Calculated properties

r²SCAN gives ordered GaSb0.5P0.5 (space group #122) an E_form of -0.34 eV/atom.
r²SCAN predicts that Ag6Al7O12 (space group #12) has an E_form of -2.30 eV/atom.
HSE06 gives PbHg2O4 (space group Pbam) an E_form of -0.41 eV/atom.
r²SCAN predicts that SrCaAgZn (space group #38) has an E_form of -0.25 eV/atom.
vdW-DF-cx predicts that Ba2Ag4Sn3Bi (space group #115) (remark: doubtful: it includes the strain energy of another functional's geometry) has an E_form of -0.43 eV/atom.
HSEsol gives cadmium silicon phosphide (space group #33) an E_form of -0.27 eV/atom. In experiments on CdSiP2 (I-42d), the formation enthalpy is -108.8 kJ/mol.
r2SCAN+rVV10 predicts that thallium tetrachlorogallate (space group #62) has an E_form of -1.41 eV/atom.
r²SCAN predicts that Na6MgS4 (space group #186) has an E_form of -1.36 eV/atom.
r²SCAN gives BaGeF6 (space group R-3m) an E_form of -3.31 eV/atom.
HSE06 predicts that Zr2NbSb (space group #40) (remark: doubtful: it includes the strain energy of another functional's geometry) has an E_form of -0.41 eV/atom.
r²SCAN predicts that Li5BiO (space group #33) has an E_form of -1.19 eV/atom.
r²SCAN gives LaNiPtZn (space group #160) an E_form of -0.69 eV/atom.
r2SCAN+rVV10 predicts that C7H13NO2 (space group #2) has an E_form of -0.36 eV/atom.
r2SCAN+rVV10 gives C14H10Cl2Fe2O4Si (space group C2/c) an E_form of -0.32 eV/atom.
r2SCAN+rVV10 predicts that CsICl4 (space group #15) has an E_form of -1.10 eV/atom.
GGA-PBEsol predicts that Na2ZnSnS4 (space group #121) has an E_form of -0.80 eV/atom.